First-principles data

When CaFeGe2 (space group #63) is calculated with PBEsol+DMFT, the electronic specific heat coefficient is 23.616 mJ/(mol K²).
When Be2(BO3)(OH) (space group #61) is calculated with r²SCAN, the phonon entropy at 50 K is 1.6 J/(mol K), the phonon entropy at 100 K is 10.4 J/(mol K), the phonon entropy at 200 K is 38.4 J/(mol K), the phonon entropy at 298 K is 69.6 J/(mol K), the phonon entropy at 600 K is 157.6 J/(mol K) and the phonon entropy at 1000 K is 241.6 J/(mol K).
We ran r²SCAN+rVV10 on Y6Au2TeSe3 (space group #12) and found that its ΔE_hull is 40 meV/atom, its crystal binding energy relative to isolated atoms is 5.28 eV/atom, its density of states at the Fermi level is 0.40 per eV per atom, its unrenormalised electronic heat capacity coefficient is 11.4 mJ/(mol K²), its volumetric mass density is 7.08 g cm⁻³ and its formation enthalpy with spin-orbit coupling is -1.597 eV/atom.
We ran r²SCAN, harmonic on ScHfAs2 (space group #123) and found that its high-to-low edge ratio of the lowest-lying vibrational band gap at the r2SCAN level (1 if no gap opens) is 1, its vibrational zero-point energy at the r²SCAN level is 31.2 meV/atom and its phonon entropy at 298 K calculated with r2SCAN is 134.0 J/(mol K).
We ran r²SCAN+rVV10 on non-crystalline Si0.5Mg0.27Al0.23Ox (remark: a learned potential made the glass) and found that its phonon entropy Sph (T = 300 K) is 1.73 k_B per atom and its vibrational zero-point energy is 94.8 meV/atom.
When SrPtCuGa5 (space group #44) is calculated with r²SCAN, the ΔE_hull is 48 meV/atom, the crystal binding energy relative to isolated atoms is 3.68 eV/atom, the density of states at the Fermi level is 0.28 per eV per atom, the unrenormalised electronic heat capacity coefficient is 5.28 mJ/(mol K²), the volumetric mass density is 7.87 g cm⁻³ and the formation enthalpy with spin-orbit coupling is -0.483 eV/atom.
We ran r²SCAN+rVV10 on K2UPuTe4 (space group #10) and found that its ΔE_hull is 0.0 meV/atom, its crystal binding energy relative to isolated atoms is 4.06 eV/atom, its density of states at the Fermi level is 0.27 per eV per atom, its unrenormalised electronic heat capacity coefficient is 5.12 mJ/(mol K²), its volumetric mass density is 6.06 g cm⁻³ and its formation enthalpy with spin-orbit coupling is -1.329 eV/atom.
We ran r²SCAN on ScNiZn2 (space group F-43m) and found that its ΔE_hull is 89 meV/atom, its crystal binding energy relative to isolated atoms is 3.23 eV/atom, its density of states at the Fermi level is 0.58 per eV per atom, its unrenormalised electronic heat capacity coefficient is 5.44 mJ/(mol K²) and its volumetric mass density is 6.73 g cm⁻³.
We ran PBEsol+DMFT on LaTaNbIr2 (space group I-4m2) and found that its electronic specific heat coefficient is 7.820 mJ/(mol K²).
When MgPd2In4 (space group R-3m) is calculated with r²SCAN, the ΔE_hull is 67 meV/atom, the crystal binding energy relative to isolated atoms is 3.18 eV/atom, the density of states at the Fermi level is 0.40 per eV per atom, the unrenormalised electronic heat capacity coefficient is 6.58 mJ/(mol K²) and the volumetric mass density is 7.26 g cm⁻³.
We ran r²SCAN on Sc2RhPtIn4 (space group #38) and found that its ΔE_hull is 62 meV/atom, its crystal binding energy relative to isolated atoms is 4.28 eV/atom, its density of states at the Fermi level is 0.52 per eV per atom, its unrenormalised electronic heat capacity coefficient is 9.84 mJ/(mol K²), its volumetric mass density is 8.60 g cm⁻³ and its formation enthalpy with spin-orbit coupling is -0.685 eV/atom.
We ran PBEsol+DMFT on MgHfNiZn (space group F-43m) and found that its electronic specific heat coefficient is 5.812 mJ/(mol K²).
We ran r²SCAN+rVV10 on amorphous Ge45As6Se49 (remark: a learned potential made the glass) and found that its phonon entropy Sph (T = 300 K) is 4.74 k_B per atom and its vibrational zero-point energy is 27.3 meV/atom.
We ran r²SCAN on CaNiZn (space group Imma) and found that its ΔE_hull is 49 meV/atom, its crystal binding energy relative to isolated atoms is 2.93 eV/atom, its density of states at the Fermi level is 0.59 per eV per atom, its unrenormalised electronic heat capacity coefficient is 4.20 mJ/(mol K²) and its volumetric mass density is 5.31 g cm⁻³.
We ran r²SCAN on LaIr2Sn2 (space group P4/nmm) and found that its ΔE_hull is 0.0 meV/atom, its crystal binding energy relative to isolated atoms is 5.62 eV/atom, its density of states at the Fermi level is 0.53 per eV per atom, its unrenormalised electronic heat capacity coefficient is 6.20 mJ/(mol K²), its volumetric mass density is 11.53 g cm⁻³ and its formation enthalpy with spin-orbit coupling is -0.666 eV/atom.
When the (010) MgRuGa2 surface (space group #14) (slab thickness = 11.1 Å) is calculated with PBEsol+DMFT, the electronic specific heat coefficient is 7.456 mJ/(mol K²).
We ran PBEsol+DMFT on MnCoS2 (space group #115) and found that its electronic specific heat coefficient is 12.012 mJ/(mol K²).
We ran r²SCAN, harmonic on In3GaN4 (space group #8) and found that its phonon entropy at 298 K calculated with r2SCAN is 168.0 J/(mol K), its highest zone-centre mode frequency from r²SCAN, neglecting LO–TO splitting is 618 cm^-1, its largest imaginary phonon frequency (r2SCAN, given as negative, 0 if none) is 0 cm^-1, its lowest zone-center optical phonon frequency from r2SCAN (imaginary modes shown as negative) is 90 cm^-1, its r²SCAN mean phonon frequency is 351 cm^-1 and its vibrational zero-point energy at the r²SCAN level is 65.2 meV/atom.
When Al2Si4O10(O2) (space group #2) is calculated with r²SCAN+rVV10, the CV at 50 K is 22 J/(mol K), the CV at 100 K is 79 J/(mol K), the CV at 200 K is 193 J/(mol K), the CV at 298 K is 270 J/(mol K), the CV at 600 K is 380 J/(mol K) and the CV at 1000 K is 421 J/(mol K).
We ran r²SCAN on Ba2AgAu (space group Amm2) and found that its ΔE_hull is 6 meV/atom, its crystal binding energy relative to isolated atoms is 3.12 eV/atom, its density of states at the Fermi level is 0.73 per eV per atom, its unrenormalised electronic heat capacity coefficient is 6.84 mJ/(mol K²), its volumetric mass density is 6.89 g cm⁻³ and its formation enthalpy with spin-orbit coupling is -0.521 eV/atom.
We ran first-order quasi-harmonic phonons in HSE06 (with r²SCAN's k-mesh correction) on Cu8Ge (space group I4/mmm) and found that its average linear thermal expansion coefficient at 300 K (HSE06) is 19.2 ppm/K, its average Grüneisen parameter at 300 K (HSE06) is 2.20, its HSE06 thermal pressure coefficient at 300 K is 7.08 MPa/K, its KR (300 K, HSE06) is 116.1 GPa, its HSE06 isobaric heat capacity at 300 K is 224.1 J/(mol K) and its mean atomic volume at 300 K from the HSE06 hybrid functional with lattice vibrations included is 12.54 Å³ per atom.
We ran r²SCAN on LaMnGa3 (space group #221) and found that its ΔE_hull is 126 meV/atom, its crystal binding energy relative to isolated atoms is 3.60 eV/atom, its density of states at the Fermi level is 0.27 per eV per atom, its unrenormalised electronic heat capacity coefficient is 3.20 mJ/(mol K²) and its volumetric mass density is 6.56 g cm⁻³.
We ran r²SCAN on YRh2Sn (space group #123) and found that its crystal binding energy relative to isolated atoms is 5.34 eV/atom, its density of states at the Fermi level is 0.56 per eV per atom, its unrenormalised electronic heat capacity coefficient is 5.28 mJ/(mol K²), its volumetric mass density is 9.49 g cm⁻³ and its formation enthalpy with spin-orbit coupling is -0.774 eV/atom.
When Sc3Pt4Al7 (space group #12) is calculated with r²SCAN, the ΔE_hull is 56 meV/atom, the crystal binding energy relative to isolated atoms is 5.31 eV/atom, the density of states at the Fermi level is 0.44 per eV per atom, the unrenormalised electronic heat capacity coefficient is 14.6 mJ/(mol K²), the volumetric mass density is 7.71 g cm⁻³ and the formation enthalpy with spin-orbit coupling is -1.020 eV/atom.